Computed values

PET-MAD-S 1.6 (machine-learned potential) run on AgIn2PS2 in I-4m2 finished: volume of the conventional unit cell = 299.7 Å³, number of formula units Z = 2, volume per atom = 24.97 Å³
DFT (r2SCAN) run on YNiGe₂ in Cmcm, #63 finished: cell volume V = 281.4 Å³, number of atoms in the cell = 16
DFT (r2SCAN) run on CdFeGe2O6 in C2/c finished: unit cell volume (Z = 4) = 482.2 Å³
DFT (r2SCAN) run on ZnAl₄O₇ in C2/c, #15 finished: conventional cell volume = 544.8 Å³, number of formula units Z = 4
DFT (r2SCAN) run on Y₂ScAg₃ in P4/mmm, #123 finished: unit cell volume (6 atoms) = 134.8 Å³
MACE-MPA-0 (machine-learned potential) run on ZnCNi3 in Pm-3m finished: unit cell volume (5 atoms) = 52.93 Å³
DFT (r2SCAN) run on Rb₂AgPdF₆ in Fm3̄m, #225 finished: unit cell volume = 652.8 Å³, number of atoms in the cell = 40, volume per atom = 16.32 Å³
DFT (r2SCAN) run on Nb2Cu3Al in P63/mmc finished: cell volume = 168.7 Å³, number of formula units Z = 2
DFT (r2SCAN) run on Ca₃Ni₂H₉ in P3̄m1, #164 finished: cell volume (14 atoms) = 128.4 Å³, volume per atom = 9.170 Å³
DFT (r2SCAN) run on CuP₃O₉ in P2₁2₁2₁, #19 finished: cell volume V (52 atoms) = 609.4 Å³
revPBE run on MnSe in P63/mmc (remark: not the ground state; doubtful) finished: unit cell volume (4 atoms) = 82.01 Å³
DFT (r2SCAN) run on ordered Ta₀.₅Nb₀.₅W₀.₅Mo₀.₅ in F4̄3m, #216 finished: unit cell volume = 268.3 Å³, number of atoms in the cell = 16